First-principles data

Calculations on lutetium niobate (P2/c) with MACE-MPA-0 (machine-learned potential) yield a cell volume V of 144.8 Å³ and a number of formula units Z of 2. Calculations on rock-salt titanium nitride with r2SCAN meta-GGA yield a cell volume V of 76.27 Å³, a number of atoms in the cell of 8 and a volume per atom of 9.534 Å³. With HSE12s, we obtain for Mg5Eu (P6/mmm) a cell volume V of 167.3 Å³ and a number of atoms in the cell of 6. Calculations on Hf2ZrTiO8 (Pmm2) with DFT (PBE) yield a cell volume V of 240.7 Å³ and a number of formula units Z of 1. With r2SCAN+rVV10, we obtain for CdSb2Se (P63/mmc) a cell volume V (Z = 2) of 260.6 Å³. Calculations on Co2AlGe2 (P-3m1) with r2SCAN meta-GGA yield a cell volume V (5 atoms) of 66.10 Å³. With PBE0, we obtain for alpha-NaAlO2 (R-3m) a cell volume V (hexagonal axes) of 112.7 Å³ and a number of atoms in the cell of 12. With r2SCAN+D4, we obtain for P4SeS5 (Cm) a cell volume V of 411.5 Å³ and a number of formula units Z of 2.